Computed values

chalcopyrite copper aluminum diselenide in I-42d by r2SCAN → binding energy Eb of the Frohlich hole polaron 20 meV, electron Fröhlich polaron binding energy 9 meV
calcite-type scandium borate by r2SCAN → binding energy Eb of the Frohlich hole polaron 377 meV, electron Fröhlich polaron binding energy 269 meV
ilmenite-type ZnTiO3 in R-3 by r2SCAN → binding energy Eb of the Frohlich hole polaron 196 meV, electron Fröhlich polaron binding energy 307 meV
zinc-blende beryllium selenide in F-43m by r2SCAN → binding energy Eb of the Frohlich hole polaron 36 meV, electron Fröhlich polaron binding energy 28 meV